{"formula": "Co4Ge3Si", "sg": "R3", "xc": "r²SCAN", "magnetic moment per formula unit [μB]": 0.00}
{"formula": "HfAs2Se2", "sg": "P-3m1", "xc": "r2SCAN+D4", "magnetic moment per formula unit [μB]": 0.00}
{"formula": "MoTaV2O8", "sg": "Cmmm", "xc": "GGA-PBE", "remark": "another spin order may be lower", "magnetic moment per formula unit [μB]": 4.69}
{"formula": "La2Si4CN6", "sg": "Pnma", "xc": "r2SCAN+rVV10", "magnetic moment per formula unit [μB]": 0.00}
{"formula": "Mo5NiGe2", "sg": "I4/mcm", "xc": "r²SCAN", "magnetic moment per formula unit [μB]": 0.00}
{"formula": "FeYBa2O5", "sg": "P21/c", "xc": "r2SCAN+U", "magnetic moment per formula unit [μB]": 0.00}
{"formula": "V2Mg4CuO10", "sg": "C2/m", "xc": "HSE", "magnetic moment per formula unit [μB]": 0.00}
{"formula": "Ru8Ta5Ti3", "sg": "Pm-3m", "xc": "GGA-PBE", "magnetic moment per formula unit [μB]": 0.00}
{"formula": "In2Ti3", "sg": "R-3m", "xc": "r²SCAN", "remark": "other calculations of this phase find no net moment", "magnetic moment per formula unit [μB]": 1.64}
{"formula": "ZrVS3Te", "sg": "P3m1", "xc": "r2SCAN+D3(BJ)", "remark": "another spin order may be lower", "magnetic moment per formula unit [μB]": 1.20}
{"formula": "perovskite thallium nickelate", "xc": "r2SCAN+U", "magnetic moment per formula unit [μB]": 1.0}
{"formula": "MoRe2Se2Te4", "sg": "P3m1", "xc": "vdW-DF-C09", "remark": "another spin order may be lower", "magnetic moment per formula unit [μB]": 0.72}
{"formula": "SrLiCl3", "sg": "Pnma", "xc": "r²SCAN", "magnetic moment per formula unit [μB]": 0.00}
{"formula": "LaAsTe", "sg": "Pnma", "xc": "r2SCAN+rVV10", "magnetic moment per formula unit [μB]": 0.00}
{"formula": "NbMnLaBaO6", "sg": "P1", "xc": "r2SCAN+U", "magnetic moment per formula unit [μB]": 0.00}
{"formula": "In3Pt3Ni2Zr5Sb2", "sg": "C2", "xc": "r²SCAN", "magnetic moment per formula unit [μB]": 0.00}